Simulation summary

crystal & symmetry & theory & remark & result \\
\hline
Heusler MgNi2In & Fm-3m & optB88-vdW & - & unit cell volume 234.6 Å³; number of atoms in the cell 16 \\
KRbCd2Ir2Cl12 & C2 & PET-OMat-S (machine-learned potential) & - & unit cell volume 1085 Å³; number of formula units Z 2 \\
Mo-Ru compound MoRu & R-3m & GGA-PBEsol & - & unit cell volume (hexagonal axes, Z = 3) 86.09 Å³ \\
Rb2MnGeI6 & P1 & r2SCAN+U+rVV10 & - & unit cell volume 423.3 Å³; number of atoms in the cell 10 \\
NbCoP (niobium cobalt phosphide) & Pnma & r²SCAN & - & unit cell volume (12 atoms) 151.9 Å³; volume per atom 12.66 Å³ \\
Nb-Ta-Al compound NbTaAl & P63/mmc & GGA-PBEsol & - & unit cell volume 100.6 Å³; number of formula units Z 2 \\
Sr2CoIrO6 & Fm-3m & r²SCAN & - & unit cell volume (Z = 4) 482.0 Å³ \\
FrGaSeS & P-1 & r2SCAN+rVV10 & - & unit cell volume (8 atoms) 262.4 Å³; volume per atom 32.80 Å³ \\
Cs2MnVBr6 (cesium manganese vanadium bromide) & Fm-3m & r2SCAN+U+rVV10 & - & unit cell volume 1221 Å³; number of formula units Z 4; volume per atom 30.53 Å³ \\
Cs2SnSb (cesium tin antimonide) & Pmc21 & r2SCAN+rVV10 & - & unit cell volume (16 atoms) 678.4 Å³; volume per atom 42.40 Å³ \\
Ta-Pd-Au compound TaPd2Au & I4/mmm & EAM (force field) & doubtful: it relaxed to a cell whose proportions differ from the given one's by over 8% & unit cell volume 130.4 Å³; number of atoms in the cell 8 \\
Na3NdSc2Te6 (sodium neodymium scandium telluride) & C2/m & r2SCAN+rVV10 & - & unit cell volume (Z = 2) 718.8 Å³ \\